Calculated properties

Q: What does r2SCAN+U give for Bi2FeO6 (space group P321, trigonal)?
A: The states at Fermi level is 0.05 per eV per atom.